CaY$_{6}$Bi$_{2}$MgSe$_{6}$ (space group Fm-3m) / r2SCAN+rVV10 / lowest plasma energy ħω_p over all polarisations 3.96 eV / intermediate principal plasma energy normalized to the largest 1 / flat-surface solar absorptance 58 % / daylight transmittance at a film thickness of 200 nm 6 % / plasmonic quality factor −ε$_{1}$/ε$_{2}$ at 555 nm 0.00 / R at 555 nm 15 %
CaHfZrN3 (space group P3m1) / r²SCAN / lowest plasma energy ħω_p over all polarisations 2.79 eV / intermediate principal plasma energy normalized to the largest 1 / flat-surface solar absorptance 53 % / plasmonic quality factor −ε$_{1}$/ε$_{2}$ at 555 nm 0.00 / R at 555 nm 11 %
Ca2Al3Hf18N23 (space group R3m), wavelength: 800, thickness: 10 / r²SCAN / lowest plasma energy ħω_p over all polarisations 0.04 eV / intermediate principal plasma energy normalized to the largest 1 / spectral width of the transparent region above the lowest plasmon frequency 0.25 eV / R at 800 nm 96 % / plasmonic quality factor −ε$_{1}$/ε$_{2}$ at 800 nm 10.72 / L* 96